| Crystal | Space group | Case | Functional | Result |
|---|---|---|---|---|
| Mn$_{3}$SbTe$_{3}$ | P6$_{3}$/m | (0001) facet, Mn$_{3}$SbTe$_{3}$-terminated, with Mn$_{3}$SbTe$_{3}$ beneath | r2SCAN+rVV10 | magnetization integrated within the sphere around each topmost Mn atom 4.18 Bohr magnetons; magnetization integrated within the sphere around each topmost Sb atom 0.47 Bohr magnetons |
| U$_{2}$SbN$_{2}$ | I4/mmm | (001) facet, terminated by a half layer of Sb, with U beneath | r2SCAN | magnetization integrated within the sphere around each topmost U atom 1.35 Bohr magnetons |
| vanadium tetrafluoride (VF$_{4}$) | P2$_{1}$/c | (20$\bar{1}$) facet, F-terminated, with F, F, V and F beneath | r2SCAN+U+rVV10 | magnetization integrated within the sphere around each topmost V atom 0.72 Bohr magnetons |
| Cu3Au-type MnZn$_{3}$ | - | (110) facet, terminated by a half layer of MnZn, with 2 Zn beneath | r2SCAN | magnetization integrated within the sphere around each topmost Mn atom 4.17 Bohr magnetons |